- Al3B2NP4 (space group R3m): HSE06 unit-cell volume (hexagonal axes) 439.1 Å³, number of atoms in the cell 30, volume per atom 14.64 Å³
- tetragonal O₄PrSrV (space group I4mm, no. 107): r2SCAN+U cell volume (Z = 2) 187.5 Å³, volume per atom 13.39 Å³
- orthorhombic Cl₅O₂U₂ (space group Cmmm, no. 65): PBEsol unit cell volume (Z = 2) 464.7 Å³, volume per atom 25.81 Å³
- rhombohedral PbSiSn₃ (space group R3m, no. 160): SevenNet-l3i5 (machine-learned potential) unit-cell volume (hexagonal axes, Z = 6) 1031 Å³, volume per atom 34.38 Å³
- CuSbP2Se6 (space group R-3): r2SCAN+rVV10 conventional cell volume (hexagonal axes, 60 atoms) 1490 Å³, volume per atom 24.83 Å³
- orthorhombic Ca₂O₇Sn₂Sr (space group Cmc2₁, no. 36): r2SCAN+rVV10 cell volume (48 atoms) 639.4 Å³
- orthorhombic HfMoSi (space group Pnma, no. 62): r2SCAN cell volume (12 atoms) 197.4 Å³
- orthorhombic NiRu₂Sc₃ (space group Cmmm, no. 65): r2SCAN+rVV10 unit cell volume 190.6 Å³, number of formula units Z 2
- monoclinic In₂MgP₄S₁₂ (space group P2, no. 3): r2SCAN+rVV10 volume of the conventional unit cell (19 atoms) 420.3 Å³, volume per atom 22.12 Å³
- NbRhP2 (space group Pnma): r2SCAN unit cell volume 234.1 Å³, number of atoms in the cell 16, volume per atom 14.63 Å³
- orthorhombic Br₂Sn (space group Pnma, no. 62): r2SCAN+rVV10 unit cell volume (Z = 4) 369.7 Å³
- Sc4MgAg (space group P4/mmm): MACE-MPA-0 (machine-learned potential) unit cell volume 138.4 Å³, number of atoms in the cell 6
- Hf4ZrN5 (space group Immm): r2SCAN conventional cell volume 232.0 Å³, number of formula units Z 2
- orthorhombic Mn₂SnV (space group Ama2, no. 40): MACE-MPA-0 (machine-learned potential) volume of the conventional unit cell 239.4 Å³, number of atoms in the cell 16
- cubic Li₂O₈TaTi₃ (space group P4₃32, no. 212): PET-OMat-S (machine-learned potential) conventional cell volume (Z = 4) 623.9 Å³
- Sr2In2Bi (space group Cmmm): BLYP unit cell volume 355.9 Å³, number of atoms in the cell 10, volume per atom 35.59 Å³
- MgCdTe2 (space group P-4m2): HSE06 unit-cell volume 275.9 Å³, number of formula units Z 2
- cubic Fe₂SnV (space group Fm3̄m, no. 225): PET-OMat (a learned potential that was trained on PBE), at its own relaxed structure and not DFT's cell volume (16 atoms) 214.7 Å³
- rhombohedral PtSe₆SnTi (space group R3, no. 146): rev-vdW-DF2 volume of the conventional unit cell (hexagonal axes) 637.1 Å³, number of formula units Z 3
- orthorhombic CdMgSSe (space group Pmc2₁, no. 26): PET-MAD-S 1.6 (machine-learned potential) unit cell volume 205.2 Å³, number of formula units Z 2, volume per atom 25.66 Å³
- Cs2Pb2Cl3I2Br (space group Pmmm): MACE-MPA-0 (machine-learned potential) volume of the unit cell 437.2 Å³, number of atoms in the cell 10, volume per atom 43.72 Å³
- orthorhombic ordered Sn₀.₅Ge₀.₅O₂ (space group Pbcn, no. 60): r2SCAN+rVV10 volume of the conventional unit cell (24 atoms) 251.5 Å³, volume per atom 10.48 Å³
- tetragonal BaFScSi (space group P4/nmm, no. 129): MN15 cell volume (8 atoms) 195.5 Å³
- trigonal AlAs₂B₃P₂ (space group P3m1, no. 156): PBEsol unit cell volume 114.9 Å³, number of atoms in the cell 8
- tetragonal Ag₄Na₄SSe₂Te (space group I4mm, no. 107): MACE-MPA-0 (machine-learned potential) cell volume 546.8 Å³, number of formula units Z 2
- triclinic Al₆Ba₂Se₁₁ (space group P1, no. 1): HSEsol unit cell volume (Z = 1) 500.7 Å³
- CuPt-ordered AsGa₂P: PBE cell volume (hexagonal axes) 267.0 Å³, number of formula units Z 3
- tetragonal AlTi₂Zn (space group P4/mmm, no. 123): PBEsol unit cell volume 61.08 Å³, number of formula units Z 1, volume per atom 15.27 Å³
- BaCaSnF8 (space group Cm): r2SCAN unit cell volume (22 atoms) 351.9 Å³
- monoclinic K₄O₅Pt (space group C2, no. 5): r2SCAN unit-cell volume (20 atoms) 349.6 Å³
- orthorhombic La₃Mg₁₁ (space group Immm, no. 71): r2SCAN unit cell volume 765.8 Å³, number of atoms in the cell 28, volume per atom 27.35 Å³
- trigonal N₂SeTh₂ (space group P3̄m1, no. 164): MACE-MPA-0 (machine-learned potential) conventional cell volume 102.6 Å³, number of formula units Z 1